Calculated properties

1. CsHoS2 (space group R-3m): r²SCAN cell volume V (hexagonal axes) 344.9 Å³, number of atoms in the cell 12
2. tetragonal Bi4AgPd3Sr2 (space group P-4m2, tetragonal): r²SCAN+rVV10 cell volume V 256.7 Å³, number of atoms in the cell 10
3. cubic CdNi4Tm (space group F-43m, cubic): r²SCAN cell volume V 330.0 Å³, number of atoms in the cell 24
4. cubic AlGaP2 (space group F-43m, cubic): GFN1-xTB (tight binding) cell volume V 1403 Å³, number of atoms in the cell 64
5. trigonal Pt2SSe3 (space group P-3m1, trigonal): BEEF-vdW (remark: doubtful: it relaxed to a cell whose proportions differ from the given one's by over 8%) cell volume V (12 atoms) 283.3 Å³
6. tetragonal GaAuPdPt (space group P4mm, tetragonal): r²SCAN cell volume V (4 atoms) 61.44 Å³
7. Cs4PdIBr (space group I212121): r²SCAN+rVV10 cell volume V (28 atoms) 1258 Å³
8. rhombohedral Al4CuIr2 (space group R-3m, rhombohedral): SevenNet-0 (machine-learned potential) cell volume V (hexagonal axes) 318.8 Å³, number of formula units Z 3